Simulation summary

We ran r²SCAN on Na2ZnSi2O6 (space group #15) and found that its average electron effective mass is 0.48 m₀. When Zn2WMoO6 (space group #14) is calculated with r2SCAN+U, the average electron effective mass is 1.20 m₀. We ran mBJ on CsAsS3 (space group #71) and found that its average electron effective mass is 2.20 m₀. When BaSrMgBi2 (space group Cmc21) is calculated with r2SCAN+rVV10, the average electron effective mass is 0.29 m₀. We ran r²SCAN on NaTlCd2O4 (space group I4/mmm) and found that its average electron effective mass is 0.20 m₀. When Ag2SiF8 (space group #12) is calculated with r²SCAN, the average electron effective mass is 4.90 m₀. We ran PBEsol on Cs6AgAuSe2 (space group #187) and found that its average electron effective mass is 0.54 m₀. When O1-nickel dioxide (uniaxial [0001] strain of +3%) is calculated with rVV10 (remark: doubtful: it relaxed to a cell whose proportions differ from the given one's by over 8%), the average electron effective mass is 0.79 m₀.